Simulation summary

monoclinic ZrTi<sub>2</sub>N<sub>3</sub> (zirconium titanium nitride) [C2/m] by r²SCAN -> volume of the unit cell 250.9 Å³, number of atoms in the cell 24
trigonal As<sub>3</sub>GaN<sub>4</sub> [P3m1] by r²SCAN -> cell volume (8 atoms) 112.4 Å³
tetragonal thallium gallium ditelluride [I4/mcm] by r²SCAN+rVV10 -> volume of the conventional unit cell (16 atoms) 492.2 Å³, volume per atom 30.76 Å³
BaCuIrAs2 [I-4m2] by PBE -> unit cell volume 219.1 Å³, number of formula units Z 2, volume per atom 21.91 Å³